With r²SCAN+rVV10, we obtain for the (01-1) surface plane of Bi1 K3 O4 (P-1, #2) (remark: about 0.6 eV more on a face of like energy) a surface semilocal electron affinity of 2.30 eV and a surface semilocal ionisation energy of 4.12 eV.
With r²SCAN+rVV10, we obtain for the (0001) surface plane of As2 La1 Li3 (P-3m1, #164) (remark: about 0.5 eV more on a face of like energy) a surface semilocal electron affinity of 2.67 eV and a surface semilocal ionisation energy of 3.30 eV.
With r²SCAN+rVV10, we obtain for the (010) surface plane of ordered ZnSn0.5Si0.5N2 (Pmn2_1, #31) a surface semilocal electron affinity of 4.01 eV and a surface semilocal ionisation energy of 5.61 eV.
With r²SCAN+rVV10, we obtain for the (20-1) surface plane of ordered Sr0.75Ca0.25TiO3 (C2, #5) (remark: about 0.5 eV less on a face of like energy) a surface semilocal electron affinity of 3.94 eV and a surface semilocal ionisation energy of 6.45 eV.